Simulation summary

When FeNi3 (Pm-3m) is measured, the ordered moment is 2.99 μB (Cu3Au type, for Fe, ordered state). We ran LDA on awaruite (FeNi3) and found that its density of states within about 0.2 eV of the Fermi level is 0.836 states/eV per atom, its mean Fermi velocity is 2.615 10⁵ m/s, its spin polarisation near the Fermi level is -61.91 % and its largest spin moment on one atom is 2.706 μB.